DFT results

r2SCAN predicts that RaSrNi2Si2 (space group Pcca, no. 54) has a net moment of 0.00 μB/formula unit.
r2SCAN predicts that Tl2GeO3 (space group Pnma, no. 62) has a net moment of 0.00 μB/formula unit.
r2SCAN gives MnPd3 (space group Fm-3m) a net moment of 0.00 μB/formula unit.
r2SCAN gives Na5Pd3Pb4 (space group P-62m) a net moment of 0.00 μB/formula unit.
r2SCAN predicts that Fe2Pt3Ni (space group P4/mmm, no. 123) has a net moment of 8.37 μB/formula unit.
PBEsol predicts that PdNi (space group P-6m2, no. 187) has a net moment of 1.16 μB/formula unit.
r2SCAN gives KGaAs (space group P4/nmm, no. 129) a net moment of 0.00 μB/formula unit.
r2SCAN gives Sc6BeSbP (space group P-6, no. 174) a net moment of 6.06 μB/formula unit.
WC predicts that FeCo3PtNi3 (space group P-4m2) (remark: another spin order may be lower) has a net moment of 9.88 μB/formula unit.
PBEsol predicts that Nb4Mn5Al (space group P4/mmm, no. 123) has a net moment of 1.23 μB/formula unit.
r2SCAN+rVV10 gives Tl2TiCl6 (space group Fm-3m, no. 225) a net moment of 0.00 μB/formula unit.
r2SCAN+rVV10 gives PON (space group C2, no. 5) a net moment of 0.00 μB/formula unit.
r2SCAN predicts that Ca3ScAlSiS8 (space group P21/m, no. 11) has a net moment of 0.00 μB/formula unit.
r2SCAN+rVV10 gives K2MnS2 (space group Ibam) a net moment of 0.00 μB/formula unit.
r2SCAN gives SrLaTaVO6 (space group Pc, no. 7) a net moment of 0.00 μB/formula unit.
HSE06+D3 gives Bi2O(SeO3)(SeO4) (space group P21/c, no. 14) a net moment of 0.00 μB/formula unit.